- NaAuO2 [C2/m]: r²SCAN conventional cell volume (Z = 2) 106.5 Å³
- NaNb₆Se₈ [P-3]: r²SCAN conventional cell volume (15 atoms) 308.4 Å³
- CaSb₂O₄ [I4/mmm]: SevenNet-0 (machine-learned potential) conventional cell volume (Z = 2) 212.5 Å³
- Ta6MoW4Ir [Imm2]: SevenNet-l3i5 (machine-learned potential) conventional cell volume (Z = 2) 406.5 Å³
- ScGaAl₂N₄ [P4mm]: GGA-PBEsol conventional cell volume (8 atoms) 75.33 Å³
- V₂GaC [P6₃/mmc]: MS-PBEl conventional cell volume (8 atoms) 94.55 Å³
- NaAlSe₂ [I4/mcm]: HSEsol conventional cell volume (16 atoms) 357.1 Å³, volume per atom 22.32 Å³
- Sc₅Ni₂Te₂ [Cmcm]: GGA-PBE conventional cell volume 758.9 Å³, number of atoms in the cell 36
- Zn2STe [P3m1]: r²SCAN conventional cell volume (12 atoms) 287.2 Å³
- Pb3ZrTi2O9 [Cmmm]: MACE-MPA-0 (machine-learned potential) conventional cell volume (30 atoms) 402.8 Å³
- D03 FeCo₃: GGA-PBE conventional cell volume (16 atoms) 179.8 Å³, volume per atom 11.24 Å³
- LiNO₃ [R32]: vdW-DF-cx conventional cell volume (hexagonal axes, Z = 3) 152.3 Å³, volume per atom 10.15 Å³